P63mc PbI2(0001) [4H polytype] on P-3m1 Pd3P2S8(0001) | r²SCAN+rVV10 | work of interfacial separation 0.0795 J/m² | minimum interfacial distance 3.47 angstrom | dipole-induced potential shift at the interface 0.0137 eV
MgF<sub>2</sub> (100) on top of SrHBr (001) | r²SCAN+rVV10 | work of interfacial separation 0.159 J/m² | minimum interfacial distance 3.14 angstrom | dipole-induced potential shift at the interface 0.0468 eV
KHoS<sub>2</sub> (0001) on top of AgGaSe<sub>2</sub> (101) | r²SCAN+rVV10 | work of interfacial separation 0.218 J/m² | minimum interfacial distance 3.18 angstrom | dipole-induced potential shift at the interface -2.32 eV
P63/mmc Hf(10-10) on P2/c ScTaO4(010) | r²SCAN+rVV10 (remark: this method failed a lab check: work of separation) | work of interfacial separation 2.26 J/m²
ZnSe (110) on top of ZnGeAs<sub>2</sub> (110) | r²SCAN+rVV10 | work of separation (WoS) 1.27 J/m² | minimum distance across the interface 2.39 angstrom | dipole-induced energy shift at the interface -0.02 eV
Im-3m Na(100) on I4/mmm MoSi2(101), fit 3 | r²SCAN+rVV10 | work of interfacial separation 1.57 J/m² | minimum interfacial distance 2.91 angstrom | V<sub>CPD</sub> -2.45 eV
Cmcm BaZnOS(010) on C2/m Ga2O3(100) | r²SCAN+rVV10 | work of interfacial separation 0.374 J/m² | minimum interfacial distance 2.62 angstrom | dipole-induced potential shift at the interface -0.628 eV
Co (0001) on top of Pt<sub>2</sub>Si (101) | r²SCAN+rVV10 | work of separation (WoS) 3.21 J/m² | work of adhesion (lesser of the work of separation and twice the metal surface energy) 3.21 J/m² | Young contact angle θ<sub>Y</sub> 75 degrees | interlayer distance at the interface 2.09 angstrom
In (101) on top of NaTaO<sub>3</sub> (120) | r²SCAN+rVV10 (remark: this method failed a lab check: a work of adhesion's change between two substrates) | work of separation (WoS) 0.360 J/m² | work of adhesion (lesser of the work of separation and twice the metal surface energy) 0.357 J/m² | Young contact angle θ<sub>Y</sub> 108 degrees
Au (111) on top of diamond-type C (110) | r²SCAN+rVV10 (remark: this method failed its lab check) | work of separation (WoS) 1.93 J/m² | work of adhesion (lesser of the work of separation and twice the metal surface energy) 1.93 J/m² | Young contact angle θ<sub>Y</sub> 55 degrees [measured: Au on C (diamond): work of adhesion 0.12 J/m² (liquid metal, contact angle)]
Ta<sub>2</sub>C (0001) on top of La<sub>2</sub>SiO<sub>5</sub> (010) | r²SCAN+rVV10 (remark: this method failed a lab check: work of separation) | work of interfacial separation 1.35 J/m²
Ca<sub>2</sub>Al<sub>2</sub>O<sub>5</sub> (010) on top of ferroelectric orthorhombic HfO<sub>2</sub> (110) | r²SCAN+rVV10 | work of interfacial separation 2.36 J/m² | minimum interfacial distance 1.80 angstrom | dipole-induced potential shift at the interface 0.57 eV